{"formula": "non-crystalline Ge–Se–S (26 at.% Ge, 52 at.% Se and 22 at.% S)", "xc": "r²SCAN+rVV10", "remark": "a learned potential made the glass; its conductivities tend to be high", "Cahill-Pohl minimum thermal conductivity at 300 K [W/(m K)]": 0.25, "Cahill-Pohl minimum thermal conductivity at high temperature [W/(m K)]": 0.26, "longitudinal speed of sound [km/s]": 2.16, "transverse speed of sound [km/s]": 1.17}